[r2SCAN+rVV10] Ba2 Sn1 Te3 in Pnma: cell volume V (Z = 4) = 931.7 Å³, volume per atom = 38.82 Å³